Task: estimate the HSE06 result for a S vacancy defect (Vac_S) in Y₃CuGeS₇ (P6₃) (6c position, (x, y, z) = (0.1, 0.58, 0.26)) (remark: further charges may be stable).
Answer: (+2/0) charge transition level above the VBM 0.85 eV and (+2/0) charge transition level below the CBM 2.01 eV

Task: estimate the r2SCAN with HSE06 band edges result for a Cu vacancy defect (Vac_Cu) in CuAuSe₄ (P2₁/m).
Answer: acceptor ionization energy (0/-1) 0.03 eV and (0/-1) charge transition level below the CBM 0.46 eV

Task: estimate the PBE0 result for the N–Si complex (Nᵢ–Si_Al) in wurtzite aluminium nitride (remark: the host may rearrange around Si_Al–N_i(-2)).
Answer: (0/-2) charge transition level above the VBM 5.01 eV

Task: estimate the r2SCAN result for F substituting for O (F_O) in glassy Y₂O₃ (arithmetic mean over sites) (remark: the same calculation in HSE06 failed its lab check; a learned potential made the glass).
Answer: (+1/0) charge transition level above the VBM 3.76 eV, acceptor ionization energy (0/-1) 3.92 eV and (+1/-1) charge transition level above the VBM 3.84 eV

Task: estimate the HSE06 result for Cr on Zr's site in Bi2ZnZrO6 (R3).
Answer: (-1/-4) charge transition level above the VBM 3.87 eV and (-1/-4) charge transition level below the CBM 0.39 eV

Q: What does HSE06 give for F substituting for S (F_S) in RbCu₂VS₄ (Ama2) (Wyckoff site 4b, x = 0.25, y = 0.3, z = 0.51) (remark: further charges may be stable)?
A: The (+1/0) charge transition level above the VBM is 0.51 eV and the donor ionization energy (+1/0) is 1.64 eV.

Q: What does HSE06 give for Zr on Y's site in YScO3 (Pnma)?
A: The (+1/0) charge transition level above the VBM is 5.06 eV, the donor ionization energy (+1/0) is 1.27 eV, the acceptor ionization energy (0/-1) is 5.46 eV, the (0/-1) charge transition level below the CBM is 0.87 eV, the (-1/-2) charge transition level above the VBM is 5.82 eV and the (-1/-2) charge transition level below the CBM is 0.51 eV.

Q: What does r2SCAN+rVV10 with HSE06 band edges give for K substituting for Ba (K_Ba) in Ba₃P₂Se₈ (P2₁/c) (Wyck. 4e, frac. coords [0.42, 0.52, 0.33]) (remark: further charges may be stable)?
A: The acceptor ionization energy (0/-1) is 0.28 eV and the (0/-1) charge transition level below the CBM is 1.76 eV.

Task: estimate the DD-RSH-CAM result for N substituting for O (N_O) in Ba₃MgTa₂O₉ (barium magnesium tantalum oxide) (P3̄m1) (Wyck. 3e, frac. coords [0.5, 0, 0]) (remark: further charges may be stable).
Answer: (+2/+1) charge transition level above the VBM 2.28 eV, (+2/+1) charge transition level below the CBM 3.82 eV, (+1/0) charge transition level above the VBM 2.35 eV and donor ionization energy (+1/0) 3.75 eV

Task: estimate the r2SCAN with HSE06 band edges result for P on S's site in Ga2S3 (Imm2) (site 4d at 0 0.33 0.24) (remark: further charges may be stable).
Answer: acceptor ionization energy (0/-1) 0.51 eV and (0/-1) charge transition level below the CBM 2.07 eV

Q: What does r2SCAN with HSE06 band edges give for C on O's site in Bi2Si3O9 (P63/m) (site 12i at 0.08 0.66 0.61)?
A: The (-1/-2) charge transition level above the VBM is 3.60 eV and the (-1/-2) charge transition level below the CBM is 1.48 eV.

Q: What does r2SCAN give for O vacancy in amorphous ZnSnO3 (mean over sites) (remark: the same calculation in HSE06 failed its lab check; a learned potential made the glass; only 1 of 6 sites gave a value)?
A: The (-1/-2) charge transition level above the VBM is 1.91 eV.

Q: What does r2SCAN give for the vacancy–Mo complex (Vac_W–Mo_W) in 2H-tungsten(IV) selenide (P6₃/mmc) (remark: at or just beyond a band edge in HSE06)?
A: The (+1/0) charge transition level above the VBM is -0.18 eV.

Q: What does r2SCAN+rVV10 with HSE06 band edges give for interstitial H in Ag3SbSe2S2 (C2)?
A: The (+1/0) charge transition level above the VBM is 0.89 eV, the donor ionization energy (+1/0) is 0.19 eV, the acceptor ionization energy (0/-1) is 0.92 eV and the (0/-1) charge transition level below the CBM is 0.17 eV.

Task: estimate the r2SCAN with HSE06 band edges result for N on S's site in Ag2MgSnS4 (I-4).
Answer: acceptor ionization energy (0/-1) 0.86 eV and (0/-1) charge transition level below the CBM 1.06 eV

Q: What does DD-RSH-CAM give for a native O interstitial (Oᵢ) in wollastonite-2M (monocalcium silicate)?
A: The (-1/-2) charge transition level above the VBM is 5.41 eV and the (-1/-2) charge transition level below the CBM is 3.71 eV.

Q: What does DD-RSH-CAM give for F substituting for Te (F_Te) in Ga₂Te₅ (digallium pentatelluride) (Cmc2₁) (4a position with (x, y, z) = (0, 0.14, 0.57))?
A: The (+1/-1) charge transition level above the VBM is 0.85 eV and the (+1/-1) charge transition level below the CBM is 0.43 eV.

Q: What does r2SCAN+rVV10 with HSE06 band edges give for interstitial Ta (Taᵢ) in rhombohedral antimony tritelluride (R3̄m)?
A: The (+3/+2) charge transition level above the VBM is 0.08 eV and the (+3/+2) charge transition level below the CBM is 0.35 eV.

Q: What does r2SCAN give for S on O's site next to interstitial O in α-quartz SiO2 (P3221)?
A: The (+1/0) charge transition level above the VBM is 1.55 eV and the (0/-2) charge transition level above the VBM is 4.30 eV.

Task: estimate the DD-RSH-CAM result for Li on Sr's site in Sr5Ti2N6 (C2/c) (site 8f at 0.04 0.24 0.0) (remark: further charges may be stable).
Answer: acceptor ionization energy (0/-1) 0.73 eV and (0/-1) charge transition level below the CBM 2.35 eV

Q: What does r2SCAN+rVV10 with HSE06 band edges give for C substituting for As (C_As) in ordered AlSb₀.₅As₀.₅ (P4̄m2)?
A: The acceptor ionization energy (0/-1) is 0.05 eV and the (0/-1) charge transition level below the CBM is 1.28 eV.

Q: What does r2SCAN with HSE06 band edges give for Li vacancy in Li2CdSiS4 (Pmn21) (remark: further charges may be stable)?
A: The acceptor ionization energy (0/-1) is 1.08 eV and the (0/-1) charge transition level below the CBM is 2.78 eV.

Task: estimate the r2SCAN+rVV10 with HSE06 band edges result for C substituting for O (C_O) in WO(P₂O₇) (C2/m) (on the 8j site with fractional coordinates 0.11, 0.26, 0.11) (remark: further charges may be stable).
Answer: acceptor ionization energy (0/-1) 2.76 eV and (0/-1) charge transition level below the CBM 0.84 eV

Task: estimate the HSE06 result for C substituting for O (C_O) in Ag₃NSeO₃ (R3c).
Answer: (+2/+1) charge transition level above the VBM 0.24 eV, (+2/+1) charge transition level below the CBM 1.62 eV, (+1/0) charge transition level above the VBM 0.88 eV and donor ionization energy (+1/0) 0.98 eV